Computed values

When the cesium magnesium neptunium sulfide Cs2MgNp2S6 in C2/m is calculated with r2SCAN+rVV10, the principal EFG component V_zz at the Cs site is -14.2 ×10²¹ V/m², the η_Q(Cs) is 0.04, the Cs NQCC (absolute value) is 1.18 MHz, the highest nuclear quadrupole resonance frequency of cesium is 0.253 MHz, the principal EFG component V_zz at the Mg site is -0.25 ×10²¹ V/m² and the η_Q(Mg) is 0.86.

When Na3H2At in I4/mmm is calculated with r2SCAN + SOC, the spin splitting ΔE_VB is 0.00 meV, the valence-band spin-splitting coefficient α is 0.00 eV Å, the conduction-band spin splitting Δ_c is 0.00 meV and the conduction-band spin-splitting coefficient α is 0.00 eV Å.

We ran r2SCAN on the lithium silver antimonide LiAg2Sb in Cmcm and found that its bulk modulus K is 67 GPa.

We ran r2SCAN on Sc8C3ON3 in R-3m and found that its average volume of scandium atoms by Bader partitioning is 9.7 Å^3, its average volume of carbon atoms by Bader partitioning is 16.6 Å^3, its average volume of oxygen atoms by Bader partitioning is 12.3 Å^3 and its average volume of nitrogen atoms by Bader partitioning is 14.9 Å^3.

When zinc polonide in F-43m is calculated with HSE06+D3, the calculated band gap E_g is 0.62 eV.

When the Mo-Al compound Mo4Al17 in C2/c is calculated with r2SCAN, the Mo 4d contribution to N(E_F) in states per eV per Mo atom is 0.69 and the Al 3p contribution to N(E_F) in states per eV per Al atom is 0.10.

When AgSbF4 in Pmn2_1 is calculated with r2SCAN (remark: doubtful), the harmonic average of the effective mass of holes over crystal directions is 5.694 m_0.

When YBiO2Se in P21/m is calculated with r2SCAN, the calculated hydrostatic deformation potential of the lowest direct gap (dE/d ln V) is -0.28 eV and the inverse volume compressibility is 86.3 GPa.

When rock-salt calcium oxide (under 12 GPa pressure) is calculated with LDA, the calculated direct gap E_g,dir is 3.697 eV. In experiments on CaO (NaCl structure, Fm-3m) at ambient pressure, the smallest direct gap is 6.88 eV (2 K, at X).

When CaTi(BO3)2 in R-3 is calculated with HSE06, the calculated E_g (direct) is 4.91 eV and the bandgap calculated with spin–orbit coupling (SOC) is 4.91 eV.

We ran r2SCAN with HSE06 band edges on a V_S center in ordered CuAlSe1.5S0.5 in C2 and found that its zero-phonon transition energy for hole capture by the q = -1 defect is 1.84 eV, its lattice reorganization energy λ (h⁺ capture, initial q = -1) is 0.23 eV, its avg. phonon energy (h⁺ capture at q = -1) is 24 meV, its Huang–Rhys factor S (lower bound, hole capture, q = -1) is 9.5, its classical barrier ΔE_b for non-radiative hole capture in the -1 charge state is 2.81 eV and its luminescence band maximum for radiative capture of a hole by the defect with charge -1 is 1.61 eV.

We ran r2SCAN on Ti8Al4CN3 in P-3m1 and found that its elastic modulus c11 is 332 GPa, its elastic modulus c12 is 68.0 GPa, its elastic modulus c13 is 88.8 GPa, its elastic modulus c33 is 305 GPa, its elastic modulus c44 is 134 GPa and its elastic modulus c14 is 0.4 GPa.